TiO2 [C2/m] by r²SCAN + spin-orbit coupling → valence-band spin splitting Δv 0.00 meV, valence-band linear Rashba/Dresselhaus spin-splitting coefficient 0.00 eV Å, conduction-band spin splitting 0.00 meV, SOC-induced spin-splitting parameter α (conduction band) 0.00 eV Å
Lu2CsF7 [Cmmm, No. 65] by r²SCAN + spin-orbit coupling → valence-band spin splitting Δv 0.00 meV, valence-band linear Rashba/Dresselhaus spin-splitting coefficient 0.00 eV Å, conduction-band spin splitting 0.00 meV, SOC-induced spin-splitting parameter α (conduction band) 0.00 eV Å
Al2SeS2 [I41md] by r²SCAN + spin-orbit coupling → valence-band spin splitting Δv 40 meV, conduction-band spin splitting 0.00 meV, SOC-induced spin-splitting parameter α (conduction band) 0.09 eV Å
FrBrCl2 [R-3m, No. 166] by r²SCAN + spin-orbit coupling → valence-band spin splitting Δv 0.00 meV, valence-band linear Rashba/Dresselhaus spin-splitting coefficient 0.00 eV Å, conduction-band spin splitting 0.00 meV, SOC-induced spin-splitting parameter α (conduction band) 0.00 eV Å
RbGeSbTe3 [P21/m] by r²SCAN + spin-orbit coupling → valence-band spin splitting Δv 0.00 meV, valence-band linear Rashba/Dresselhaus spin-splitting coefficient 0.00 eV Å, conduction-band spin splitting 0.00 meV, SOC-induced spin-splitting parameter α (conduction band) 0.00 eV Å
Ba2TiS4 [Pnma] by r²SCAN + spin-orbit coupling → valence-band spin splitting Δv 0.00 meV, valence-band linear Rashba/Dresselhaus spin-splitting coefficient 0.00 eV Å, conduction-band spin splitting 0.00 meV, SOC-induced spin-splitting parameter α (conduction band) 0.00 eV Å
C22H13F [P2_1, No. 4] by r²SCAN + spin-orbit coupling → valence-band spin splitting Δv 0.00 meV, conduction-band spin splitting 0.00 meV
AuLaOTe [P4/nmm, No. 129] by r²SCAN + spin-orbit coupling → valence-band spin splitting Δv 0.00 meV, valence-band linear Rashba/Dresselhaus spin-splitting coefficient 0.00 eV Å, conduction-band spin splitting 0.00 meV, SOC-induced spin-splitting parameter α (conduction band) 0.00 eV Å
La2LiKBr8 [P2/m, No. 10] by r²SCAN + spin-orbit coupling → valence-band spin splitting Δv 0.00 meV, valence-band linear Rashba/Dresselhaus spin-splitting coefficient 0.00 eV Å, conduction-band spin splitting 0.00 meV, SOC-induced spin-splitting parameter α (conduction band) 0.00 eV Å
LiRbGeBr4 [P2_1/m, No. 11] by r²SCAN + spin-orbit coupling → valence-band spin splitting Δv 0.00 meV, valence-band linear Rashba/Dresselhaus spin-splitting coefficient 0.00 eV Å, conduction-band spin splitting 0.00 meV, SOC-induced spin-splitting parameter α (conduction band) 0.00 eV Å
RuFeNb2Sb2 [Pm, No. 6] by r²SCAN + spin-orbit coupling → valence-band spin splitting Δv 0.00 meV, conduction-band spin splitting 0.00 meV
lanthanum dititanate (La2Ti2O7) [C2/m, No. 12] by r²SCAN + spin-orbit coupling → valence-band spin splitting Δv 0.00 meV, valence-band linear Rashba/Dresselhaus spin-splitting coefficient 0.00 eV Å, conduction-band spin splitting 0.00 meV, SOC-induced spin-splitting parameter α (conduction band) 0.00 eV Å
Fr2ZrTe3O12 [R-3m] by r²SCAN + spin-orbit coupling → valence-band spin splitting Δv 0.00 meV, valence-band linear Rashba/Dresselhaus spin-splitting coefficient 0.00 eV Å, conduction-band spin splitting 0.00 meV, SOC-induced spin-splitting parameter α (conduction band) 0.00 eV Å
AlFeH3 [Cmcm, No. 63] by r²SCAN + spin-orbit coupling → valence-band spin splitting Δv 0.00 meV, valence-band linear Rashba/Dresselhaus spin-splitting coefficient 0.00 eV Å, conduction-band spin splitting 0.00 meV, SOC-induced spin-splitting parameter α (conduction band) 0.00 eV Å
InLiNa2P2 [Ibam, No. 72] by r²SCAN + spin-orbit coupling → valence-band spin splitting Δv 0.00 meV, valence-band linear Rashba/Dresselhaus spin-splitting coefficient 0.00 eV Å, conduction-band spin splitting 0.00 meV, SOC-induced spin-splitting parameter α (conduction band) 0.00 eV Å
C13H19F2NO5 [P-1, No. 2] by r²SCAN + spin-orbit coupling → valence-band spin splitting Δv 0.00 meV, valence-band linear Rashba/Dresselhaus spin-splitting coefficient 0.00 eV Å, conduction-band spin splitting 0.00 meV, SOC-induced spin-splitting parameter α (conduction band) 0.00 eV Å
K5FrF6 [C2/m, No. 12] by r²SCAN + spin-orbit coupling → valence-band spin splitting Δv 0.00 meV, valence-band linear Rashba/Dresselhaus spin-splitting coefficient 0.00 eV Å, conduction-band spin splitting 0.00 meV, SOC-induced spin-splitting parameter α (conduction band) 0.00 eV Å
HgLi2SiO4 [I-42m, No. 121] by r²SCAN + spin-orbit coupling → valence-band spin splitting Δv 43 meV, conduction-band spin splitting 0.00 meV
C6H18B3Cl6N3Si3 [R3c, No. 161] by r²SCAN + spin-orbit coupling → valence-band spin splitting Δv 0.00 meV, conduction-band spin splitting 0.00 meV
C4H16B2N2 [P-1, No. 2] by r²SCAN + spin-orbit coupling → valence-band spin splitting Δv 0.00 meV, valence-band linear Rashba/Dresselhaus spin-splitting coefficient 0.00 eV Å, conduction-band spin splitting 0.00 meV, SOC-induced spin-splitting parameter α (conduction band) 0.00 eV Å
TiAcRbO4 [P2_1/m, No. 11] by r²SCAN + spin-orbit coupling → valence-band spin splitting Δv 0.00 meV, valence-band linear Rashba/Dresselhaus spin-splitting coefficient 0.00 eV Å, conduction-band spin splitting 0.00 meV, SOC-induced spin-splitting parameter α (conduction band) 0.00 eV Å
C8H7KS2 [P21/c] by r²SCAN + spin-orbit coupling → valence-band spin splitting Δv 0.00 meV, valence-band linear Rashba/Dresselhaus spin-splitting coefficient 0.00 eV Å, conduction-band spin splitting 0.00 meV, SOC-induced spin-splitting parameter α (conduction band) 0.00 eV Å
Th2O8As2 [Cm, No. 8] by r²SCAN + spin-orbit coupling → valence-band spin splitting Δv 41 meV, valence-band linear Rashba/Dresselhaus spin-splitting coefficient 0.18 eV Å, conduction-band spin splitting 0.00 meV, SOC-induced spin-splitting parameter α (conduction band) 0.05 eV Å
KFrH2 [R-3m, No. 166] by r²SCAN + spin-orbit coupling → valence-band spin splitting Δv 0.00 meV, valence-band linear Rashba/Dresselhaus spin-splitting coefficient 0.00 eV Å, conduction-band spin splitting 0.00 meV, SOC-induced spin-splitting parameter α (conduction band) 0.00 eV Å
ScNbP2O12S [Cc, No. 9] by r²SCAN + spin-orbit coupling → valence-band spin splitting Δv 0.00 meV, conduction-band spin splitting 0.00 meV
TlNaKF5 [C2/c, No. 15] by r²SCAN + spin-orbit coupling → valence-band spin splitting Δv 0.00 meV, valence-band linear Rashba/Dresselhaus spin-splitting coefficient 0.00 eV Å, conduction-band spin splitting 0.00 meV, SOC-induced spin-splitting parameter α (conduction band) 0.00 eV Å
ScTl4Cl7 [C2/m, No. 12] by r²SCAN + spin-orbit coupling → valence-band spin splitting Δv 0.00 meV, valence-band linear Rashba/Dresselhaus spin-splitting coefficient 0.00 eV Å, conduction-band spin splitting 0.00 meV, SOC-induced spin-splitting parameter α (conduction band) 0.00 eV Å
C17H16ClNO [P2_1, No. 4] by r²SCAN + spin-orbit coupling → valence-band spin splitting Δv 0.00 meV, conduction-band spin splitting 0.00 meV
ZnAgTlF6 [P-31c, No. 163] by r²SCAN + spin-orbit coupling → valence-band spin splitting Δv 0.00 meV, valence-band linear Rashba/Dresselhaus spin-splitting coefficient 0.00 eV Å, conduction-band spin splitting 0.00 meV, SOC-induced spin-splitting parameter α (conduction band) 0.00 eV Å
MgTl3Li3Br8 [R-3m, No. 166] by r²SCAN + spin-orbit coupling → valence-band spin splitting Δv 0.00 meV, valence-band linear Rashba/Dresselhaus spin-splitting coefficient 0.00 eV Å, conduction-band spin splitting 0.00 meV, SOC-induced spin-splitting parameter α (conduction band) 0.00 eV Å
AgGa2O6As [C2/c, No. 15] by r²SCAN + spin-orbit coupling → valence-band spin splitting Δv 0.00 meV, valence-band linear Rashba/Dresselhaus spin-splitting coefficient 0.00 eV Å, conduction-band spin splitting 0.00 meV, SOC-induced spin-splitting parameter α (conduction band) 0.00 eV Å
In2LiS3Br [R-3m, No. 166] by r²SCAN + spin-orbit coupling → valence-band spin splitting Δv 0.00 meV, valence-band linear Rashba/Dresselhaus spin-splitting coefficient 0.00 eV Å, conduction-band spin splitting 0.00 meV, SOC-induced spin-splitting parameter α (conduction band) 0.00 eV Å